Calculated properties

Li(H2SeO3)(HSeO3) (space group Pc) by DFT-r2SCAN -> isochoric heat capacity (50 K) 38 J/(mol K), isochoric heat capacity (100 K) 84 J/(mol K), isochoric heat capacity (200 K) 145 J/(mol K), isochoric heat capacity (298 K) 182 J/(mol K), isochoric heat capacity (600 K) 239 J/(mol K), isochoric heat capacity (1000 K) 266 J/(mol K)
β-dirubidium oxalate (Rb2C2O4) by DFT-r2SCAN -> isochoric heat capacity (50 K) 55.2 J/(mol K), isochoric heat capacity (100 K) 91.2 J/(mol K), isochoric heat capacity (200 K) 120.0 J/(mol K), isochoric heat capacity (298 K) 136.8 J/(mol K), isochoric heat capacity (600 K) 168.0 J/(mol K), isochoric heat capacity (1000 K) 184.8 J/(mol K)
InNa₃Cl₆ (space group P3̄1c, trigonal) by r²SCAN+rVV10 -> isochoric heat capacity (50 K) 82 J/(mol K), isochoric heat capacity (100 K) 166 J/(mol K), isochoric heat capacity (200 K) 222 J/(mol K), isochoric heat capacity (298 K) 236 J/(mol K), isochoric heat capacity (600 K) 246 J/(mol K), isochoric heat capacity (1000 K) 248 J/(mol K)
AuCuS (space group Cmcm, orthorhombic) by DFT-r2SCAN -> isochoric heat capacity (50 K) 31.2 J/(mol K), isochoric heat capacity (100 K) 47.4 J/(mol K), isochoric heat capacity (200 K) 63.0 J/(mol K), isochoric heat capacity (298 K) 68.7 J/(mol K), isochoric heat capacity (600 K) 73.2 J/(mol K), isochoric heat capacity (1000 K) 74.1 J/(mol K)
Cu₂ZnSnSe₄ (copper zinc tin selenide) (space group I4̄2m, tetragonal) by DFT-r2SCAN -> isochoric heat capacity (50 K) 74.4 J/(mol K), isochoric heat capacity (100 K) 140.0 J/(mol K), isochoric heat capacity (200 K) 180.8 J/(mol K), isochoric heat capacity (298 K) 190.4 J/(mol K), isochoric heat capacity (600 K) 197.6 J/(mol K), isochoric heat capacity (1000 K) 198.4 J/(mol K)
Ni3Pt (space group I4/mmm) by DFT-r2SCAN -> isochoric heat capacity (50 K) 22.4 J/(mol K), isochoric heat capacity (100 K) 59.2 J/(mol K), isochoric heat capacity (200 K) 86.4 J/(mol K), isochoric heat capacity (298 K) 93.2 J/(mol K), isochoric heat capacity (600 K) 98.0 J/(mol K), isochoric heat capacity (1000 K) 99.2 J/(mol K)
CoZnLa₂O₆ (space group R3̄, rhombohedral) by r²SCAN+U -> isochoric heat capacity (50 K) 36 J/(mol K), isochoric heat capacity (100 K) 92 J/(mol K), isochoric heat capacity (200 K) 166 J/(mol K), isochoric heat capacity (298 K) 202 J/(mol K), isochoric heat capacity (600 K) 235 J/(mol K), isochoric heat capacity (1000 K) 244 J/(mol K)
NiLaF₅ (space group C2/c, monoclinic) by r²SCAN+U -> isochoric heat capacity (50 K) 37.8 J/(mol K), isochoric heat capacity (100 K) 84.0 J/(mol K), isochoric heat capacity (200 K) 133.7 J/(mol K), isochoric heat capacity (298 K) 153.3 J/(mol K), isochoric heat capacity (600 K) 168.7 J/(mol K), isochoric heat capacity (1000 K) 172.2 J/(mol K)
Tl₅K₃Br₈ (space group R3̄m, rhombohedral) by r²SCAN+rVV10 -> isochoric heat capacity (50 K) 282 J/(mol K), isochoric heat capacity (100 K) 362 J/(mol K), isochoric heat capacity (200 K) 389 J/(mol K), isochoric heat capacity (298 K) 394 J/(mol K), isochoric heat capacity (600 K) 398 J/(mol K), isochoric heat capacity (1000 K) 398 J/(mol K)
Rb2PaF7 (space group C2/c) by DFT-r2SCAN -> isochoric heat capacity (50 K) 71 J/(mol K), isochoric heat capacity (100 K) 133 J/(mol K), isochoric heat capacity (200 K) 198 J/(mol K), isochoric heat capacity (298 K) 222 J/(mol K), isochoric heat capacity (600 K) 242 J/(mol K), isochoric heat capacity (1000 K) 247 J/(mol K)
AuAsSe (space group Pca2₁, orthorhombic) by r²SCAN+rVV10 -> isochoric heat capacity (50 K) 28.2 J/(mol K), isochoric heat capacity (100 K) 51.3 J/(mol K), isochoric heat capacity (200 K) 67.2 J/(mol K), isochoric heat capacity (298 K) 71.1 J/(mol K), isochoric heat capacity (600 K) 73.8 J/(mol K), isochoric heat capacity (1000 K) 74.4 J/(mol K)
MgBi₄Te₇ (space group P3̄m1, trigonal) by r²SCAN+rVV10 -> isochoric heat capacity (50 K) 178 J/(mol K), isochoric heat capacity (100 K) 256 J/(mol K), isochoric heat capacity (200 K) 287 J/(mol K), isochoric heat capacity (298 K) 294 J/(mol K), isochoric heat capacity (600 K) 298 J/(mol K), isochoric heat capacity (1000 K) 299 J/(mol K)